Calculated properties

When n-type carriers in orthorhombic La3NbO7 (Cmcm, #63) is calculated with HSE06 + SOC, the maximum PF/τ at 300 K is 15 ×10¹⁰ W/(m K² s), the maximum PF/τ at 600 K is 24 ×10¹⁰ W/(m K² s) and the maximum PF/τ at 900 K is 33 ×10¹⁰ W/(m K² s).